With DFT (LDA), we obtain for Fe₂O₅ [C2/m] (remark: not the ground state) a magnetic moment of 1.39 μB/formula unit.
With r²SCAN+rVV10, we obtain for LuVO₃ [Pnma] a magnetic moment of 2.0 μB/formula unit.
With DFT (r2SCAN), we obtain for Ba₂LuTaO₆ [P2₁/c] a magnetic moment of 0.00 μB/formula unit.
Calculations on LiCdInS2 [P3m1] with DFT (r2SCAN) yield a magnetic moment of 0.00 μB/formula unit.
Calculations on Ta₃In₂C₂ [R-3m] with DFT (r2SCAN) yield a magnetic moment of 0.00 μB/formula unit.
With r²SCAN+U+rVV10, we obtain for HgFe12O13Cl12 [Pm] a magnetic moment of 0.00 μB/formula unit.
Calculations on Li6Fe2O7 [P-1] with r²SCAN+U yield a magnetic moment of 0.00 μB/formula unit.
Calculations on NdAlSi [I4₁md] with DFT-PBE (remark: other calculations of this phase find no net moment) yield a magnetic moment of 3.43 μB/formula unit.
With rev-vdW-DF2, we obtain for LiRuSn4 [I4/mcm] a magnetic moment of 0.00 μB/formula unit.
Calculations on NbCo₂Ga [Fm-3m] with DFT-PBEsol yield a magnetic moment of 2.00 μB/formula unit.
Calculations on MnGa [Pm-3m] with r²SCAN+rVV10 (remark: another spin order may be lower) yield a magnetic moment of 3.45 μB/formula unit.
Calculations on Cu₅Cl₇ [P-1] with DFT (r2SCAN) yield a magnetic moment of 2.00 μB/formula unit.
With DFT-PBEsol, we obtain for BeGa₂SiN₄ [I-4] a magnetic moment of 0.00 μB/formula unit.
With DFT (r2SCAN), we obtain for BaMnBiF [P4/nmm] a magnetic moment of 0.00 μB/formula unit.
With r²SCANh, we obtain for Ba₂OTe [I-42d] a magnetic moment of 0.00 μB/formula unit.
With r²SCAN+rVV10, we obtain for SeF6 [R-3] a magnetic moment of 0.00 μB/formula unit.
With r²SCAN+U, we obtain for Ca4Mn3SnO12 [P21/c] (remark: the magnetic order is undecided) a magnetic moment of 3.0 μB/formula unit.
With r²SCAN+rVV10, we obtain for Pa₂Pd₂Bi [P4/mbm] a magnetic moment of 0.00 μB/formula unit.
Calculations on Fe5O8 [Cmc21] with DFT (r2SCAN) yield a magnetic moment of 0.00 μB/formula unit.
With DFT (r2SCAN), we obtain for Ag5Co [P4/mmm] a magnetic moment of 0.00 μB/formula unit.
Calculations on VTe₂ [R3m] with rVV10 (remark: other calculations of this phase find no net moment) yield a magnetic moment of 0.92 μB/formula unit.
With DFT (r2SCAN), we obtain for UFeB₄ [Pbam] a magnetic moment of 2.79 μB/formula unit.
Calculations on CsLi₁₇Nb₁₈O₃₆ [P-3m1] with DFT (r2SCAN) yield a magnetic moment of 0.00 μB/formula unit.
Calculations on Pt₄Si [P4/nmm] with DFT (r2SCAN) yield a magnetic moment of 0.00 μB/formula unit.
With hybrid DFT (HSE06), we obtain for Mg₃MnN₂O [P4/mmm] (remark: another spin order may be lower) a magnetic moment of 4.42 μB/formula unit.
With DFT (r2SCAN), we obtain for Y₂PtZn [Fm-3m] a magnetic moment of 0.00 μB/formula unit.
Calculations on NiGeO₃ [R-3] with r²SCAN+U yield a magnetic moment of 0.00 μB/formula unit.
With DFT (r2SCAN), we obtain for Y₄Pt₃Si [Pmc2₁] a magnetic moment of 0.00 μB/formula unit.
With DFT (r2SCAN), we obtain for Li2CdGe [F-43m] a magnetic moment of 0.00 μB/formula unit.
Calculations on Fe₂Pb₂O₇ [Ima2] with DFT (r2SCAN) (remark: another spin order may be lower) yield a magnetic moment of 0.68 μB/formula unit.
With r²SCANh, we obtain for SrZr(AsO₄)₂ [C2/m] a magnetic moment of 0.00 μB/formula unit.
With DFT (r2SCAN), we obtain for Pt₅Cu₂Si [Pbam] a magnetic moment of 0.00 μB/formula unit.